Compound & Symmetry & Case & Theory & Result \\
\hline
LaYFe$_2$Si$_4$ & No. 38 & - & r²SCAN & largest atomic moment 2.13 μB; magnetisation 0.00 T; size of the spin polarisation at Fermi level 0.00 %; lead of parallel spins over the best other order -19.2 meV per magnetic atom \\
B2 TiCo & Pm-3m & (100) surface, ending in half a plane of Co over Ti & r²SCAN & outer atoms move out from slab middle (Co) -0.26 Å \\
RhAgSn$_4$ & No. 140 & Mössbauer signal from 119Sn nuclei & r²SCAN & isomer shift against CaSnO3 or SnO2 (Sn) 2.29 mm/s; quadrupole splitting (Sn) -0.61 mm/s; field gradient Vzz (Sn) 6.92 ×10²¹ V/m²; field gradient's asymmetry (Sn) 0.61 \\
CoAl(110) on Al-ended Ti3AlC2(0001) (312 MAX structure) & - & - & r²SCAN+rVV10 & work of separation 3.56 J/m²; work of adhesion (at most twice the metal's surface energy) 3.56 J/m²; contact angle 71 degrees; spacing 2.11 Å \\
ZrPdZn & No. 71 & - & r²SCAN & resistivity times mean free path along worst axis 15.7 ×10⁻¹⁶ Ω m² \\
NaYSiO$_4$ (sodium yttrium orthosilicate) & No. 62 & - & r²SCAN & gap slope with pressure 44.8 meV/GPa; calculated gap slope with log volume -4.67 eV; calculated least direct gap slope with log volume -5.20 eV; hydrostatic bulk modulus 104 GPa \\
PbCH$_5$SBr$_3$ & No. 6 & - & r²SCAN shifted to the HSE06 gap & calculated onset above band gap 0.11 eV; onset of direct absorption at 10 per μm 3.21 eV; direct absorption at 589 nm 0.00 per μm; efficiency of an ideal solar cell 0.5 μm thick by direct absorption 11.1 % \\
Sr$_2$FeSbO$_6$ & No. 87 & - & r²SCAN+U and HSE06 & strongest infrared line 627 cm-1; strongest infrared line's intensity 2216 km/mol; total infrared intensity 9345 km/mol; highest polar longitudinal frequency 751 cm-1 \\
WMoSi2 & P4mm & - & PET-OMAD-S (machine-learned potential) & formation energy -0.37 eV/atom \\
SrLaAg$_2$ & No. 225 & - & r²SCAN & volume 28.2 Å³/atom \\
Mg8ZnIn5 & I-4 & - & r²SCAN & unscreened plasma energy of free electrons 5.09 eV; least unscreened plasma energy over polarisations 4.99 eV; lowest plasmon 11.29 eV; plasmonic quality −ε1/ε2 at 633 nm 1.7; sunlight absorbed by an opaque piece 15 %; daylight through a 10 nm film 17 % \\
Sc4HfN5 & Immm & - & r²SCAN & field gradient Vzz (Hf) 4.23 ×10²¹ V/m²; field gradient's asymmetry (Hf) 0.18; quadrupole coupling size (Hf) 345 MHz; highest NQR line (Hf) 73.6 MHz \\